C2Ga2Mo3Ti (P3m1) by r²SCAN -> minimum titanium–carbon bond distance d_min 2.10 Å, minimum molybdenum–carbon bond distance d_min 2.11 Å, minimum molybdenum–gallium bond distance d_min 2.73 Å
TiO2(B) (C2/m) by HSE (remark: doubtful: it includes the strain energy of another functional's geometry) -> energy relative to anatase 1.11 meV/atom
Bi14Mo5O36 (C2) by r²SCAN -> B 71.9 GPa
Y3Ga5O12 (Ia-3d), Ga vacancy, site 24d at 0.38 0 0.25 by r²SCAN with HSE06 band edges -> N_unpaired (q = -2) 1, N_unpaired (q = -3) 0.00
GeLi4Pd2Tl (P-4m2) by r²SCAN -> density of states at the Fermi energy 0.34 per eV per atom
AuCa2Cu3Ga4 (P-4m2) by r²SCAN -> imaginary part of the interband dielectric function at 3 eV 4.2, imaginary part of the interband dielectric function at 5 eV 6.5
Ge6Rh4Y (I-42m) by r²SCAN -> occupation n_4d per Y atom 1.9, EF-referenced center of mass of the occupied Y 4d partial DOS -3.49 eV, occupation n_4d per Rh atom 8.4, EF-referenced center of mass of the occupied Rh 4d partial DOS -3.66 eV, occupation n_4s per Ge atom 1.4, EF-referenced center of mass of the occupied Ge 4s partial DOS -9.34 eV
Ca2PdO4 (Cmmm) by GGA-PBEsol -> electron effective mass 1.31 mₑ
Sr3GeN (Pm-3m) by r²SCAN + SOC -> Ge orbital moment for magnetization along the a axis 0.008 μB
PdS2 (C2/c), (10-1) surface by r²SCAN -> surface energy σ 0.6 J m⁻²
LiInMo2O8 (C2/c) by r²SCAN -> mean Bader charge on lithium atoms 0.92 e, mean Bader charge on indium atoms 2.04 e, mean Bader charge on molybdenum atoms 2.83 e, mean Bader charge on oxygen atoms -1.08 e
CaGa2Mg4 (Cmmm) by r²SCAN -> bulk modulus B 44 GPa